- TaSn₂S₃Te₂Se (space group Cm, no. 8): rev-vdW-DF2 unit cell volume 472.8 Å³, number of formula units Z 2
- HfVO₄ (space group P2₁, no. 4): DFT-PBEsol unit cell volume 121.7 Å³, number of atoms in the cell 12, volume per atom 10.14 Å³
- HfTa2C (space group R-3m): DFT (r2SCAN) unit cell volume (hexagonal axes, 12 atoms) 190.7 Å³
- NbO (space group Pm-3m): DFT (r2SCAN) unit cell volume 75.00 Å³, number of atoms in the cell 6
- Ga2PN (space group P4/mmm): hybrid DFT (HSE06) unit cell volume (4 atoms) 52.99 Å³
- RhCo₂Ni (space group Pmm2, no. 25): DFT-PBE unit cell volume 47.48 Å³, number of formula units Z 1
- La7Pd3 (space group P63mc): DFT-PBE unit cell volume 618.9 Å³, number of atoms in the cell 20, volume per atom 30.95 Å³
- SrHgO2 (space group R-3m): DFT-PBEsol unit cell volume (hexagonal axes, 12 atoms) 240.9 Å³
- BaZn₂Si₂O₇ (space group Cmcm, no. 63): DFT (r2SCAN) unit cell volume 673.0 Å³, number of formula units Z 4
- orthorhombic PtGe: DFT (r2SCAN) unit cell volume (Z = 4) 131.4 Å³, volume per atom 16.42 Å³
- Mo2Ni9Ga3 (space group P-3m1): DFT-PBE unit cell volume 190.0 Å³, number of atoms in the cell 14
- TlInS₂-III: HSE06+D3 unit cell volume 183.6 Å³, number of formula units Z 2
- RhLi₇ (space group Fm3̄m, no. 225): DFT (LDA) unit cell volume (32 atoms) 462.0 Å³
- Ca₃Y₇Co₉RuC₁₀ (space group P2, no. 3): DFT (r2SCAN) unit cell volume 469.5 Å³, number of formula units Z 1
- Na₂LiBiO₄ (space group P2/c, no. 13): DFT (r2SCAN) unit cell volume (Z = 2) 191.4 Å³
- Sb4SeTe5 (space group Imm2): SevenNet-l3i5 (machine-learned potential) unit cell volume 629.9 Å³, number of atoms in the cell 20